DFT results

Compound & Symmetry & Functional & Nearest-neighbour Al–O distance [angstrom] & Nearest-neighbour Ag–O distance [angstrom] & Nearest-neighbour In–O distance [angstrom] \\
\hline
trigonal Ag$_2$InAlO$_4$ & P$\bar{3}$m1, trigonal & r²SCAN & 1.99 & 2.09 & 2.13 \\